DFT results

Fe₄O₉P₂ (space group P2₁/c)
functional: r²SCAN+U
depth of the opposite-spin VBM below the overall VBM: 0.43 eV
spin splitting between the conduction band edges: 0.05 eV

NpNaRbCl₆ (space group P-31c)
functional: r²SCAN+U
depth of the opposite-spin VBM below the overall VBM: 0.64 eV
spin splitting between the conduction band edges: 0.66 eV

K2V3O8 (space group P4bm)
functional: r²SCAN+U
depth of the opposite-spin VBM below the overall VBM: 2.09 eV
spin splitting between the conduction band edges: 0.06 eV

Rb3Ce3ThSe8 (space group R-3m)
functional: r²SCAN+rVV10
depth of the opposite-spin VBM below the overall VBM: 0.02 eV
spin splitting between the conduction band edges: 0.04 eV